Computed values

At the r2SCAN level, MgGa₂SiN₄ (I4̄2m, tetragonal) shows a conventional cell volume of 175.2 Å³ and a number of atoms in the cell of 16.
At the r2SCAN level, ZrTiPt₂Pd₄ (P4/mmm, tetragonal) shows a conventional cell volume (8 atoms) of 123.7 Å³ and a volume per atom of 15.47 Å³.
According to MACE-MPA-0 (machine-learned potential), Heusler HfCo₂Sn has a conventional cell volume (Z = 4) of 238.8 Å³ and a volume per atom of 14.93 Å³.
At the r²SCAN+U level, SrInUBr₆ (P3̄1c, trigonal) shows a conventional cell volume of 719.6 Å³ and a number of atoms in the cell of 18.
At the r2SCAN level, CaHf₄N₅ (R3̄m, rhombohedral) shows a conventional cell volume (hexagonal axes) of 726.0 Å³, a number of atoms in the cell of 60 and a volume per atom of 12.10 Å³.
At the MACE-MPA-0 (machine-learned potential) level, B1 sodium bromide shows a conventional cell volume (Z = 4) of 220.7 Å³.
According to r2SCAN, Ta2MoBe2 (P4/mbm) has a conventional cell volume of 134.2 Å³ and a number of formula units Z of 2.
At the r2SCAN level, Ba₂SiSe₄ (P2₁/m, monoclinic) shows a conventional cell volume of 432.0 Å³ and a number of formula units Z of 2.
At the PBEsol level, titanium trialuminide (Cmmm, orthorhombic) shows a conventional cell volume (Z = 2) of 127.3 Å³ and a volume per atom of 15.91 Å³.
At the r2SCAN level, LaPtNbO₆ (P2₁/m, monoclinic) shows a conventional cell volume of 243.4 Å³, a number of atoms in the cell of 18 and a volume per atom of 13.52 Å³.
At the vdW-DF2 level, AuBS₂ (I4̄2d, tetragonal) shows a conventional cell volume of 282.2 Å³, a number of formula units Z of 4 and a volume per atom of 17.64 Å³.
At the LDA level, Gd2CuO4 (I4/mmm) shows a conventional cell volume (Z = 2) of 169.3 Å³.
According to r2SCAN, CsKMg2As2 (P4mm) has a conventional cell volume of 177.3 Å³ and a number of atoms in the cell of 6.
According to PBEsol, RhNi₂Pt₂ (C2/m, monoclinic) has a conventional cell volume (Z = 2) of 130.0 Å³ and a volume per atom of 13.00 Å³.
At the r²SCAN+rVV10 level, Ag₃OsBr₆Cl₂ (C2/m, monoclinic) shows a conventional cell volume (24 atoms) of 631.2 Å³ and a volume per atom of 26.30 Å³.
According to rev-vdW-DF2, Ge2Sn3S2Se8 (P3m1) has a conventional cell volume of 362.2 Å³ and a number of formula units Z of 1.
According to WC, TiOsFeAl (F4̄3m, cubic) has a conventional cell volume of 210.9 Å³ and a number of atoms in the cell of 16.
At the PBEsol level, RhCo (I4₁/amd, tetragonal) shows a conventional cell volume of 96.25 Å³ and a number of atoms in the cell of 8.
According to r2SCAN, delafossite copper aluminum oxide (R3̄m, rhombohedral) has a conventional cell volume (hexagonal axes, 12 atoms) of 118.8 Å³.
According to r2SCAN, Ca₂EuLa₃Zn₃In₃ (Imm2, orthorhombic) has a conventional cell volume of 679.3 Å³ and a number of formula units Z of 2.
According to PBE, MnZnCl₄ (Cmmm, orthorhombic) has a conventional cell volume of 271.3 Å³ and a number of atoms in the cell of 12.
At the r2SCAN level, PbSnNb₂S₄ (P3m1, trigonal) shows a conventional cell volume (Z = 2) of 348.2 Å³ and a volume per atom of 21.76 Å³.
At the r²SCAN+rVV10 level, InGaS3 (Pnnm) shows a conventional cell volume (20 atoms) of 446.4 Å³.
According to PBEsol, tetragonal perovskite strontium stannate has a conventional cell volume of 264.1 Å³ and a number of formula units Z of 4.